Calculated properties

When ZrNiGe₂ (space group P4/nmm, tetragonal) is calculated with hybrid DFT (HSE06), the unit cell volume is 128.5 Å³ and the number of formula units Z is 2. When ScB2Sb3 (space group P-6m2) is calculated with PBE+D3(BJ), the unit cell volume (Z = 2) is 270.7 Å³. We ran SOGGA on Mg₃Hf₃Ni₅Pd (space group Cmm2, orthorhombic) and found that its unit cell volume is 366.5 Å³ and its number of atoms in the cell is 24. We ran hybrid DFT (HSE06) on Ca3CTe (space group Pm-3m) and found that its unit cell volume (Z = 1) is 126.5 Å³. We ran DFT-PBEsol on CdZnO₂ (space group P3m1, trigonal) and found that its unit-cell volume is 167.4 Å³ and its number of formula units Z is 3. We ran MACE-MPA-0 (machine-learned potential) on Cu₂SnO₄ (space group C2/m, monoclinic) and found that its unit cell volume (Z = 2) is 172.2 Å³ and its volume per atom is 12.30 Å³. We ran DFT-PBEsol on SrCu₂O₂ (space group I4₁/amd, tetragonal) and found that its cell volume V (20 atoms) is 285.8 Å³. When SrNbNO₂ (space group P4mm, tetragonal) is calculated with DFT (r2SCAN), the unit cell volume (Z = 1) is 70.02 Å³. We ran DFT (r2SCAN) on BaTi₄N₄ (space group P4̄2m, tetragonal) and found that its cell volume (Z = 1) is 137.8 Å³ and its volume per atom is 15.31 Å³. We ran r2SCAN+SOC on Mg3Zn4Si2 (space group P-62m) and found that its volume of the unit cell (Z = 1) is 149.6 Å³ and its volume per atom is 16.62 Å³. When LaPt₃Al₆ (space group P2₁/m, monoclinic) is calculated with DFT (r2SCAN), the unit cell volume is 364.2 Å³ and the number of formula units Z is 2. We ran r2SCAN+rVV10 on LiZn₄Po₅ (space group I4̄, tetragonal) and found that its conventional cell volume (20 atoms) is 619.2 Å³. We ran WC on ordered Ga₀.₅Al₀.₅As₀.₂₅P₀.₇₅ (space group Pm, monoclinic) and found that its cell volume is 170.1 Å³ and its number of atoms in the cell is 8. We ran PET-MAD-S 1.6 (machine-learned potential) on TiO₂ (titanium dioxide) (space group Fd3̄m, cubic) and found that its unit cell volume is 579.7 Å³, its number of formula units Z is 8 and its volume per atom is 24.15 Å³. We ran PET-OMat-S (machine-learned potential) on V₆CoNi (space group Pm3̄, cubic) and found that its unit cell volume is 101.0 Å³ and its number of atoms in the cell is 8. When NaTl₃Th₂Te₆ (space group C2/m, monoclinic) is calculated with r2SCAN+rVV10, the cell volume is 865.9 Å³, the number of formula units Z is 2 and the volume per atom is 36.08 Å³. When Y₅LuN₆ (space group C2/m, monoclinic) is calculated with PET-MAD-S 1.6 (machine-learned potential), the unit cell volume is 348.3 Å³ and the number of formula units Z is 2. We ran hybrid DFT (HSE06) on ScZnCoGa (space group F4̄3m, cubic) and found that its volume of the unit cell is 230.5 Å³ and its number of formula units Z is 4. When Ti2Ni-type Mg₂Pd is calculated with DFT (r2SCAN), the unit cell volume is 1740 Å³, the number of formula units Z is 32 and the volume per atom is 18.12 Å³. We ran r2SCAN0 on K2CuGa3Se6 (space group C2/c) and found that its unit cell volume (96 atoms) is 2508 Å³. When NaSbTeO₆ (space group P3̄1c, trigonal) is calculated with DFT (r2SCAN), the cell volume is 241.7 Å³ and the number of formula units Z is 2. When ordered Mg₀.₅Zn₀.₅O (space group R3̄m, rhombohedral) is calculated with DFT-PBEsol, the cell volume (hexagonal axes, 12 atoms) is 114.5 Å³ and the volume per atom is 9.541 Å³. When Sn3O5Te (space group P2/m) is calculated with r2SCAN+rVV10, the unit cell volume is 1140 Å³ and the number of atoms in the cell is 72. When Ca₆Ni₂Au (space group Immm, orthorhombic) is calculated with DFT (r2SCAN), the unit-cell volume is 985.7 Å³, the number of atoms in the cell is 36 and the volume per atom is 27.38 Å³. We ran GFN1-xTB (tight binding) on GaAlAs₂ (space group Pmm2, orthorhombic) and found that its volume of the conventional unit cell is 273.7 Å³ and its number of formula units Z is 3. We ran PBE+rVV10L on Sb₂Ge₂Se₅ (space group P3̄m1, trigonal) and found that its cell volume V (Z = 1) is 227.1 Å³. When V2MoPd (space group P4/nmm) is calculated with PET-MAD-S 1.6 (machine-learned potential), the cell volume V (8 atoms) is 114.8 Å³. We ran PET-MAD-S 1.6 (machine-learned potential) on K2NaBiF6 (space group P4/mmm) and found that its cell volume V (Z = 1) is 184.0 Å³. We ran MACE-MPA-0 (machine-learned potential) on CaCoF₅ (space group C2/m, monoclinic) and found that its cell volume (Z = 2) is 218.7 Å³. We ran DFT (LDA) on In₄PAs₃ (space group Cmmm, orthorhombic) and found that its unit cell volume is 345.9 Å³ and its number of formula units Z is 2. We ran DFT (r2SCAN) on Cs₈Sb (space group I4/m, tetragonal) and found that its unit cell volume (18 atoms) is 1810 Å³. When Rb4In4Po3Te (space group Cm) is calculated with DFT-PBEsol, the unit cell volume is 963.9 Å³ and the number of formula units Z is 2.